Computed values

r²SCAN run on LaMgAuP2 (P3m1) (remark: signs depend on the cell's orientation) finished: piezoelectric stress coefficient e15 = -0.49 C m⁻², piezoelectric stress coefficient e22 = 0.19 C m⁻², piezoelectric stress coefficient e31 = 0.11 C m⁻², piezoelectric stress coefficient e33 = 1.10 C m⁻²